compound & space group & functional & result \\
\hline
YSc3P4 & Cmmm & r2SCAN & EFG tensor eigenvalue V$_{zz}$ for Y -0.24 ×10²¹ V/m²; EFG asymmetry parameter η at the Y site 0.84 \\
BiPbKSe$_3$ & P2$_1$/m & r2SCAN+rVV10 & EFG tensor eigenvalue V$_{zz}$ for K -1.19 ×10²¹ V/m²; EFG asymmetry parameter η at the K site 0.01; size of the K NMR quadrupolar coupling C$_Q$ 1.73 MHz; highest zero-field quadrupole resonance frequency of the K nuclei 0.864 MHz; EFG tensor eigenvalue V$_{zz}$ for Pb -5.54 ×10²¹ V/m²; EFG asymmetry parameter η at the Pb site 0.89 \\
Al$_8$Ni$_4$Sr & I4/mmm & r2SCAN & EFG tensor eigenvalue V$_{zz}$ for Sr 2.39 ×10²¹ V/m²; EFG asymmetry parameter η at the Sr site 0.00; size of the Sr NMR quadrupolar coupling C$_Q$ 17.7 MHz; highest zero-field quadrupole resonance frequency of the Sr nuclei 2.94 MHz; EFG tensor eigenvalue V$_{zz}$ for Ni -2.49 ×10²¹ V/m²; EFG asymmetry parameter η at the Ni site 0.60 \\
RbP$_2$IO$_8$ & C2/m & r2SCAN & EFG tensor eigenvalue V$_{zz}$ for I -14.6 ×10²¹ V/m²; EFG asymmetry parameter η at the I site 0.13; size of the I NMR quadrupolar coupling C$_Q$ 242 MHz; highest zero-field quadrupole resonance frequency of the I nuclei 72.4 MHz \\
IrY$_2$Si & Amm2 & r2SCAN & EFG tensor eigenvalue V$_{zz}$ for Si -1.05 ×10²¹ V/m² \\
Li5BrO6 & C2/m & r2SCAN & EFG tensor eigenvalue V$_{zz}$ for Br -0.87 ×10²¹ V/m²; EFG asymmetry parameter η at the Br site 0.47; size of the Br NMR quadrupolar coupling C$_Q$ 6.47 MHz; highest zero-field quadrupole resonance frequency of the Br nuclei 3.35 MHz \\
YNi2Zn4 & P42/mnm & r2SCAN & EFG tensor eigenvalue V$_{zz}$ for Zn 4.35 ×10²¹ V/m²; EFG asymmetry parameter η at the Zn site 0.32; size of the Zn NMR quadrupolar coupling C$_Q$ 12.8 MHz; highest zero-field quadrupole resonance frequency of the Zn nuclei 3.78 MHz \\
Fe$_3$Mo$_2$Si & P6$_3$/mmc & r2SCAN & EFG tensor eigenvalue V$_{zz}$ for Mo -4.56 ×10²¹ V/m²; EFG asymmetry parameter η at the Mo site 0.00; size of the Mo NMR quadrupolar coupling C$_Q$ 2.43 MHz; highest zero-field quadrupole resonance frequency of the Mo nuclei 0.728 MHz; EFG tensor eigenvalue V$_{zz}$ for Fe -4.30 ×10²¹ V/m²; EFG asymmetry parameter η at the Fe site 0.65 \\
Ag$_2$RuLa$_8$ & C2/m & r2SCAN & EFG tensor eigenvalue V$_{zz}$ for Ru 14.7 ×10²¹ V/m²; EFG asymmetry parameter η at the Ru site 0.77; size of the Ru NMR quadrupolar coupling C$_Q$ 163 MHz; highest zero-field quadrupole resonance frequency of the Ru nuclei 44.8 MHz; EFG tensor eigenvalue V$_{zz}$ for Ag 5.76 ×10²¹ V/m²; EFG asymmetry parameter η at the Ag site 0.28 \\
SnPd$_2$Ge & P2$_1$/c & r2SCAN & EFG tensor eigenvalue V$_{zz}$ for Sn 7.50 ×10²¹ V/m²; EFG asymmetry parameter η at the Sn site 0.78; EFG tensor eigenvalue V$_{zz}$ for Ge -7.09 ×10²¹ V/m²; EFG asymmetry parameter η at the Ge site 0.22; size of the Ge NMR quadrupolar coupling C$_Q$ 33.6 MHz; highest zero-field quadrupole resonance frequency of the Ge nuclei 5.58 MHz \\
BiNa$_2$Cs$_4$Sb & P$\bar{6}$m2 & r2SCAN+rVV10 & EFG tensor eigenvalue V$_{zz}$ for Bi -6.55 ×10²¹ V/m²; EFG asymmetry parameter η at the Bi site 0.00; size of the Bi NMR quadrupolar coupling C$_Q$ 66.9 MHz; highest zero-field quadrupole resonance frequency of the Bi nuclei 11.1 MHz; EFG tensor eigenvalue V$_{zz}$ for Sb -4.32 ×10²¹ V/m²; EFG asymmetry parameter η at the Sb site 0.00 \\
Sn$_3$AlIn$_2$Y$_2$ & Pmmm & r2SCAN & EFG tensor eigenvalue V$_{zz}$ for Al 2.10 ×10²¹ V/m²; EFG asymmetry parameter η at the Al site 0.60; size of the Al NMR quadrupolar coupling C$_Q$ 7.44 MHz; highest zero-field quadrupole resonance frequency of the Al nuclei 2.11 MHz \\
RbNaPdF6 & P312 & r2SCAN & EFG tensor eigenvalue V$_{zz}$ for Rb -3.73 ×10²¹ V/m²; EFG asymmetry parameter η at the Rb site 0.00; size of the Rb NMR quadrupolar coupling C$_Q$ 12.1 MHz; highest zero-field quadrupole resonance frequency of the Rb nuclei 6.03 MHz; EFG tensor eigenvalue V$_{zz}$ for Na 0.83 ×10²¹ V/m²; EFG asymmetry parameter η at the Na site 0.00 \\
SnV3S6 & P63/mcm & r2SCAN & EFG tensor eigenvalue V$_{zz}$ for Sn -2.61 ×10²¹ V/m²; EFG asymmetry parameter η at the Sn site 0.15; EFG tensor eigenvalue V$_{zz}$ for S 2.57 ×10²¹ V/m²; EFG asymmetry parameter η at the S site 0.89; size of the S NMR quadrupolar coupling C$_Q$ 4.31 MHz; highest zero-field quadrupole resonance frequency of the S nuclei 2.42 MHz \\
PaCa$_2$Tl$_3$S$_6$ & C2/m & r2SCAN+rVV10 & EFG tensor eigenvalue V$_{zz}$ for Ca 0.88 ×10²¹ V/m²; EFG asymmetry parameter η at the Ca site 0.40; size of the Ca NMR quadrupolar coupling C$_Q$ 0.871 MHz; highest zero-field quadrupole resonance frequency of the Ca nuclei 0.184 MHz; EFG tensor eigenvalue V$_{zz}$ for Pa 4.82 ×10²¹ V/m²; EFG asymmetry parameter η at the Pa site 0.74 \\
La$_4$N$_2$Te$_3$ & C2/m & r2SCAN+rVV10 & EFG tensor eigenvalue V$_{zz}$ for N -1.65 ×10²¹ V/m²; EFG asymmetry parameter η at the N site 0.47; size of the N NMR quadrupolar coupling C$_Q$ 0.816 MHz; highest zero-field quadrupole resonance frequency of the N nuclei 0.708 MHz \\
Dy$_2$O$_2$Te & I4/mmm & r2SCAN & EFG tensor eigenvalue V$_{zz}$ for O 0.79 ×10²¹ V/m²; EFG asymmetry parameter η at the O site 0.00; size of the O NMR quadrupolar coupling C$_Q$ 0.489 MHz; highest zero-field quadrupole resonance frequency of the O nuclei 0.147 MHz; EFG tensor eigenvalue V$_{zz}$ for Te -2.59 ×10²¹ V/m²; EFG asymmetry parameter η at the Te site 0.00 \\
Ga$_6$Sc$_2$Y & P6/mmm & r2SCAN & EFG tensor eigenvalue V$_{zz}$ for Ga 3.64 ×10²¹ V/m²; EFG asymmetry parameter η at the Ga site 0.70; size of the Ga NMR quadrupolar coupling C$_Q$ 15.1 MHz; highest zero-field quadrupole resonance frequency of the Ga nuclei 8.12 MHz \\
TaTiFeO$_6$ & P4$_2$nm & r2SCAN+U & EFG tensor eigenvalue V$_{zz}$ for Ta -13.6 ×10²¹ V/m²; EFG asymmetry parameter η at the Ta site 0.71; size of the Ta NMR quadrupolar coupling C$_Q$ 1044 MHz; highest zero-field quadrupole resonance frequency of the Ta nuclei 212 MHz \\
InHf$_4$MgN$_2$ & P$\bar{6}$m2 & r2SCAN & EFG tensor eigenvalue V$_{zz}$ for Mg -2.14 ×10²¹ V/m²; EFG asymmetry parameter η at the Mg site 0.00; size of the Mg NMR quadrupolar coupling C$_Q$ 10.3 MHz; highest zero-field quadrupole resonance frequency of the Mg nuclei 3.08 MHz; EFG tensor eigenvalue V$_{zz}$ for In -22.5 ×10²¹ V/m²; EFG asymmetry parameter η at the In site 0.00 \\
IrAlMnO$_6$ & P$\bar{3}$1c & r2SCAN+U & EFG tensor eigenvalue V$_{zz}$ for Al 0.07 ×10²¹ V/m²; EFG asymmetry parameter η at the Al site 0.00; EFG tensor eigenvalue V$_{zz}$ for O 8.45 ×10²¹ V/m² \\
Ir$_2$Mg$_2$Si & Immm & r2SCAN & EFG tensor eigenvalue V$_{zz}$ for Mg -1.45 ×10²¹ V/m²; EFG asymmetry parameter η at the Mg site 0.55; size of the Mg NMR quadrupolar coupling C$_Q$ 7.00 MHz; highest zero-field quadrupole resonance frequency of the Mg nuclei 2.00 MHz; EFG tensor eigenvalue V$_{zz}$ for Si 8.86 ×10²¹ V/m²; EFG asymmetry parameter η at the Si site 0.46 \\
YScGeSe & R3m & r2SCAN & EFG tensor eigenvalue V$_{zz}$ for Y 0.67 ×10²¹ V/m²; EFG asymmetry parameter η at the Y site 0.00; EFG tensor eigenvalue V$_{zz}$ for Sc 0.27 ×10²¹ V/m²; EFG asymmetry parameter η at the Sc site 0.00; size of the Sc NMR quadrupolar coupling C$_Q$ 1.44 MHz; highest zero-field quadrupole resonance frequency of the Sc nuclei 0.309 MHz \\
Pt$_6$RuNi & C2/m & r2SCAN & EFG tensor eigenvalue V$_{zz}$ for Ni 6.25 ×10²¹ V/m²; EFG asymmetry parameter η at the Ni site 0.18; size of the Ni NMR quadrupolar coupling C$_Q$ 24.5 MHz; highest zero-field quadrupole resonance frequency of the Ni nuclei 12.3 MHz; EFG tensor eigenvalue V$_{zz}$ for Ru 2.30 ×10²¹ V/m² \\
ZnCo$_2$Ta$_2$Ti$_5$ & P4/mbm & r2SCAN & EFG tensor eigenvalue V$_{zz}$ for Ta 6.48 ×10²¹ V/m²; EFG asymmetry parameter η at the Ta site 0.21; size of the Ta NMR quadrupolar coupling C$_Q$ 497 MHz; highest zero-field quadrupole resonance frequency of the Ta nuclei 106 MHz; EFG tensor eigenvalue V$_{zz}$ for Co 9.04 ×10²¹ V/m²; EFG asymmetry parameter η at the Co site 0.25 \\
Cs$_2$SeBr$_4$Cl$_2$ & I4/mmm & r2SCAN+rVV10 & EFG tensor eigenvalue V$_{zz}$ for Br 47.7 ×10²¹ V/m²; EFG asymmetry parameter η at the Br site 0.02; size of the Br NMR quadrupolar coupling C$_Q$ 356 MHz; highest zero-field quadrupole resonance frequency of the Br nuclei 178 MHz; EFG tensor eigenvalue V$_{zz}$ for Cl 21.6 ×10²¹ V/m²; EFG asymmetry parameter η at the Cl site 0.00 \\
Cu$_2$LiNaO$_4$ & Cm & r2SCAN & EFG tensor eigenvalue V$_{zz}$ for Na 1.55 ×10²¹ V/m²; EFG asymmetry parameter η at the Na site 0.14; size of the Na NMR quadrupolar coupling C$_Q$ 3.91 MHz; highest zero-field quadrupole resonance frequency of the Na nuclei 1.96 MHz; EFG tensor eigenvalue V$_{zz}$ for Li 0.199 ×10²¹ V/m²; EFG asymmetry parameter η at the Li site 0.88 \\
PaCoBiO$_5$ & C2/c & r2SCAN+U & EFG tensor eigenvalue V$_{zz}$ for Bi 47.0 ×10²¹ V/m²; EFG asymmetry parameter η at the Bi site 0.51; size of the Bi NMR quadrupolar coupling C$_Q$ 479 MHz; highest zero-field quadrupole resonance frequency of the Bi nuclei 78.2 MHz; EFG tensor eigenvalue V$_{zz}$ for Co -5.44 ×10²¹ V/m²; EFG asymmetry parameter η at the Co site 0.69 \\
Y2ScCuAl3Ge2 & Amm2 & r2SCAN & EFG tensor eigenvalue V$_{zz}$ for Cu -1.65 ×10²¹ V/m²; EFG asymmetry parameter η at the Cu site 0.51; size of the Cu NMR quadrupolar coupling C$_Q$ 8.79 MHz; highest zero-field quadrupole resonance frequency of the Cu nuclei 4.59 MHz; EFG tensor eigenvalue V$_{zz}$ for Ge -8.95 ×10²¹ V/m²; EFG asymmetry parameter η at the Ge site 0.26 \\
TlAuBr6 & P-1 & r2SCAN+rVV10 & EFG tensor eigenvalue V$_{zz}$ for Tl -59.2 ×10²¹ V/m² \\
Cr$_3$Zr$_2$Si$_4$ & P2$_1$/c & r2SCAN & EFG tensor eigenvalue V$_{zz}$ for Zr 1.48 ×10²¹ V/m²; EFG asymmetry parameter η at the Zr site 0.61; size of the Zr NMR quadrupolar coupling C$_Q$ 6.28 MHz; highest zero-field quadrupole resonance frequency of the Zr nuclei 1.77 MHz \\
Sc3Mg2Pd4 & P-3m1 & r2SCAN & EFG tensor eigenvalue V$_{zz}$ for Mg -0.13 ×10²¹ V/m²; EFG asymmetry parameter η at the Mg site 0.00; size of the Mg NMR quadrupolar coupling C$_Q$ 0.645 MHz; highest zero-field quadrupole resonance frequency of the Mg nuclei 0.193 MHz \\